First-principles data

## Sr-Zn-Ga-Sn compound Sr2Zn4GaSn3 (P-4m2, no. 115)
r2SCAN results
Sr 4d contribution to N(E_F) in states per eV per Sr atom: 0.23
Zn 3d contribution to N(E_F) in states per eV per Zn atom: 0.010
Ga 4s contribution to N(E_F) in states per eV per Ga atom: 0.11
Ga 4p contribution to N(E_F) in states per eV per Ga atom: 0.37
Sn 5s contribution to N(E_F) in states per eV per Sn atom: 0.027
Sn 5p contribution to N(E_F) in states per eV per Sn atom: 0.33

## Au-In-Ga compound Au2In2Ga (P21/m, no. 11)
r2SCAN results
Au 5d contribution to N(E_F) in states per eV per Au atom: 0.088
In 5s contribution to N(E_F) in states per eV per In atom: 0.091
In 5p contribution to N(E_F) in states per eV per In atom: 0.35
Ga 4s contribution to N(E_F) in states per eV per Ga atom: 0.13
Ga 4p contribution to N(E_F) in states per eV per Ga atom: 0.43

## Sc-Ir-Pt compound Sc4Ir3Pt (R-3m, no. 166)
r2SCAN results
Sc 3d contribution to N(E_F) in states per eV per Sc atom: 0.28
Ir 5d contribution to N(E_F) in states per eV per Ir atom: 0.56
Pt 5d contribution to N(E_F) in states per eV per Pt atom: 0.53

## AlTa3N4 (Pm-3m)
r2SCAN results
Al 3p contribution to N(E_F) in states per eV per Al atom: 0.050
Ta 5d contribution to N(E_F) in states per eV per Ta atom: 0.83
N 2p contribution to N(E_F) in states per eV per N atom: 0.13

## lanthanum manganese antimonide LaMnSb2 (P4/nmm, no. 129)
r2SCAN+rVV10 results
La 5d contribution to N(E_F) in states per eV per La atom: 0.21
La 4f contribution to N(E_F) in states per eV per La atom: 0.061
Mn 3d contribution to N(E_F) in states per eV per Mn atom: 0.24
Sb 5s contribution to N(E_F) in states per eV per Sb atom: 0.020
Sb 5p contribution to N(E_F) in states per eV per Sb atom: 0.17

## Y-Pt-Ga-Al compound Y2Pt4Ga3Al (P-4m2, no. 115)
r2SCAN results
Y 4d contribution to N(E_F) in states per eV per Y atom: 0.87
Pt 5d contribution to N(E_F) in states per eV per Pt atom: 0.26
Ga 4s contribution to N(E_F) in states per eV per Ga atom: 0.035
Ga 4p contribution to N(E_F) in states per eV per Ga atom: 0.51
Al 3p contribution to N(E_F) in states per eV per Al atom: 0.72

## ScAl3 (scandium trialuminide) (P63/mmc, no. 194)
r2SCAN results
Sc 3d contribution to N(E_F) in states per eV per Sc atom: 0.65
Al 3p contribution to N(E_F) in states per eV per Al atom: 0.24

## Y-Pd-In compound YPd2In2 (P21/m, no. 11)
r2SCAN results
Y 4d contribution to N(E_F) in states per eV per Y atom: 0.48
Pd 4d contribution to N(E_F) in states per eV per Pd atom: 0.16
In 5s contribution to N(E_F) in states per eV per In atom: 0.036
In 5p contribution to N(E_F) in states per eV per In atom: 0.38

## Sc-Mg-Pt-Au compound Sc3Mg3Pt2Au (P-62m, no. 189)
r2SCAN results
Sc 3d contribution to N(E_F) in states per eV per Sc atom: 1.47
Pt 5d contribution to N(E_F) in states per eV per Pt atom: 0.17
Au 5d contribution to N(E_F) in states per eV per Au atom: 0.062

## Y-Sc-Rh compound YSc4Rh2 (P21/m, no. 11)
r2SCAN results
Y 4d contribution to N(E_F) in states per eV per Y atom: 0.95
Sc 3d contribution to N(E_F) in states per eV per Sc atom: 1.04
Rh 4d contribution to N(E_F) in states per eV per Rh atom: 0.26

## BaCu8As4 (I4/m)
r2SCAN results
Ba 5d contribution to N(E_F) in states per eV per Ba atom: 0.25
Cu 3d contribution to N(E_F) in states per eV per Cu atom: 0.15
As 4s contribution to N(E_F) in states per eV per As atom: 0.018
As 4p contribution to N(E_F) in states per eV per As atom: 0.47

## La-Ni-Ga compound LaNi2Ga5 (Immm, no. 71)
r2SCAN results
La 5d contribution to N(E_F) in states per eV per La atom: 0.40
La 4f contribution to N(E_F) in states per eV per La atom: 0.11
Ni 3d contribution to N(E_F) in states per eV per Ni atom: 0.35
Ga 4s contribution to N(E_F) in states per eV per Ga atom: 0.036
Ga 4p contribution to N(E_F) in states per eV per Ga atom: 0.21

## Ba-Zn-Bi compound Ba4ZnBi4 (P42/nmc, no. 137)
r2SCAN+rVV10 results
Ba 5d contribution to N(E_F) in states per eV per Ba atom: 0.35
Zn 3d contribution to N(E_F) in states per eV per Zn atom: 0.019
Bi 6s contribution to N(E_F) in states per eV per Bi atom: 0.007
Bi 6p contribution to N(E_F) in states per eV per Bi atom: 1.31

## Tb-Ni-Ga compound Tb4Ni10Ga21 (C2/m, no. 12)
r2SCAN results
Tb 5d contribution to N(E_F) in states per eV per Tb atom: 0.39
Ni 3d contribution to N(E_F) in states per eV per Ni atom: 0.33
Ga 4s contribution to N(E_F) in states per eV per Ga atom: 0.038
Ga 4p contribution to N(E_F) in states per eV per Ga atom: 0.18

## D022 niobium trialuminide
r2SCAN results
Nb 4d contribution to N(E_F) in states per eV per Nb atom: 0.45
Al 3p contribution to N(E_F) in states per eV per Al atom: 0.019

## Pt-Cu compound Pt3Cu2 (P-3m1, no. 164)
r2SCAN results
Pt 5d contribution to N(E_F) in states per eV per Pt atom: 0.85
Cu 3d contribution to N(E_F) in states per eV per Cu atom: 0.32